K2InCoO4 [Cm] was studied in hybrid DFT (HSE06), where its conventional cell volume equals 305.1 Å³ and its number of atoms in the cell equals 16. Within PET-OMat-S (machine-learned potential), RuPdGe2 [P2_1] is found to have a cell volume (8 atoms) of 120.0 Å³ and a volume per atom of 15.00 Å³. ScGa2AlO6 [R3] was studied in MACE-MPA-0 (machine-learned potential), where its unit cell volume (hexagonal axes, 30 atoms) equals 303.5 Å³ and its volume per atom equals 10.12 Å³. Within DFT (r2SCAN), Fe5Pt4 [I4/mmm] is found to have a unit cell volume (18 atoms) of 248.2 Å³. RbInAsH [P3m1] was studied in PET-OMat-S (machine-learned potential), where its conventional cell volume (Z = 1) equals 109.1 Å³. Within r2SCAN+rVV10, NaLiAl3SbTe4 [P1] is found to have a unit-cell volume (Z = 1) of 311.2 Å³. BaSrAl2Ga2O8 [P-3] was studied in MACE-MPA-0 (machine-learned potential), where its unit cell volume (14 atoms) equals 204.1 Å³. Ga2YN3 [P3m1] was studied in DFT (PBEsol), where its cell volume (Z = 1) equals 80.48 Å³. Within DFT (r2SCAN), SnSiGe2 [Cm] is found to have a volume of the unit cell of 395.1 Å³ and a number of formula units Z of 4. Within DFT (PBEsol), Ta2Mo3 [R-3m] is found to have a cell volume V (hexagonal axes, 15 atoms) of 242.4 Å³. Within PET-OMAD-S (machine-learned potential), Ge2Sn4Se5Te [P3m1] is found to have a unit cell volume (12 atoms) of 305.7 Å³ and a volume per atom of 25.47 Å³. PdCrTe4 [P2/m] was studied in r2SCAN+rVV10, where its volume of the unit cell equals 153.5 Å³ and its number of formula units Z equals 1. HgBe4TeSe3 [Cm] was studied in DFT (r2SCAN), where its unit-cell volume equals 363.6 Å³ and its number of atoms in the cell equals 18. Within DFT (PBEsol), potassium tribromide (KBr3) [P-1] is found to have a cell volume V of 300.5 Å³ and a number of formula units Z of 2. Within DFT (LDA), Sn2SSe [R-3m] is found to have a unit cell volume (hexagonal axes) of 292.1 Å³ and a number of atoms in the cell of 12. sodium potassium niobate (KNaNb2O6) [R3] was studied in DFT (PBEsol), where its volume of the unit cell (hexagonal axes, 30 atoms) equals 377.2 Å³. Ag2InAlSe4 [I-4] was studied in DFT (r2SCAN), where its unit cell volume equals 420.8 Å³ and its number of atoms in the cell equals 16. Nb4MnFe5Al2 [Amm2] was studied in DFT (r2SCAN), where its unit cell volume equals 331.9 Å³, its number of atoms in the cell equals 24 and its volume per atom equals 13.83 Å³. Within SOGGA11, VCu3 [Pmmn] is found to have a unit cell volume (8 atoms) of 105.4 Å³ and a volume per atom of 13.17 Å³. Within DFT (r2SCAN), CdZnGe2As4 [I-4] is found to have a volume of the conventional unit cell (16 atoms) of 381.2 Å³. Within PET-OMat-S (machine-learned potential), NaCaP [F-43m] is found to have a conventional cell volume (12 atoms) of 312.0 Å³. Ti2Os4ZnSi [R-3m] was studied in DFT (r2SCAN), where its unit-cell volume (hexagonal axes, Z = 3) equals 331.4 Å³ and its volume per atom equals 13.81 Å³. Within PET-OMAD-S (machine-learned potential), InBSb2 [R3m] is found to have a unit cell volume (hexagonal axes) of 301.8 Å³ and a number of atoms in the cell of 12. Within DFT (PBEsol), RuAg6Pd2 [Immm] is found to have a unit-cell volume (Z = 2) of 284.8 Å³ and a volume per atom of 15.82 Å³. TiPtNi2 [Cmcm] was studied in DFT (r2SCAN), where its cell volume equals 202.7 Å³ and its number of formula units Z equals 4. full-Heusler Ni2MnSn was studied in MACE-MPA-0 (machine-learned potential), where its unit cell volume equals 223.3 Å³ and its number of formula units Z equals 4. Within DFT (PBEsol), Ca3Ni8Pt [R-3m] is found to have a volume of the unit cell (hexagonal axes, 36 atoms) of 516.2 Å³ and a volume per atom of 14.34 Å³. RbClF6 [R-3] was studied in DFT (r2SCAN), where its unit cell volume (hexagonal axes, Z = 3) equals 360.2 Å³ and its volume per atom equals 15.01 Å³. CaSr3S4 [P4/mmm] was studied in DFT (r2SCAN), where its unit-cell volume equals 212.3 Å³, its number of formula units Z equals 1 and its volume per atom equals 26.54 Å³. Within HSE06+D3, 12R-lead diiodide is found to have a cell volume (hexagonal axes, 18 atoms) of 727.4 Å³ and a volume per atom of 40.41 Å³. Within DFT (PBEsol), InWN2 [P6_3/mmc] is found to have a unit cell volume of 96.56 Å³ and a number of atoms in the cell of 8. Within SevenNet-0 (machine-learned potential), Hg3Li [P6_3/mmc] is found to have a volume of the unit cell (8 atoms) of 184.4 Å³.